Re3Pt12Ni (P4/mmm); HSE (remark: doubtful); unit cell volume (16 atoms): 238.9 Å³
Hf3Ge3N8 (R3); GGA-PBEsol; unit cell volume (hexagonal axes, 42 atoms): 516.4 Å³